Calculated properties

DFT-r2SCAN gives A-type yttria (P-3m1, trigonal) a lowest optical phonon at the zone centre (negative if imaginary) of 140.8 cm⁻¹, a mean lattice thermal conductivity at 300 K of 6.252 W/(m K), a lattice thermal conductivity across the c axis at 300 K of 6.241 W/(m K), a lattice thermal conductivity along the c axis at 300 K of 6.275 W/(m K) and a mean lattice thermal conductivity at 300 K with a single isotope of each element of 6.255 W/(m K). In experiments on Y2O3 (bixbyite, Ia-3), the thermal conductivity is 13 W/(m K) (300 K) and the thermal conductivity is 13.6 W/(m K) (298 K). In experiments on Y2O3 (cubic, Ia-3), the thermal conductivity is 14 W/(m K) (polycrystal, 300 K).